* U2NiC2(110) slab (space group I4/mmm): r²SCAN ΔE_ads of undissociated H2 at the r²SCAN level -0.27 eV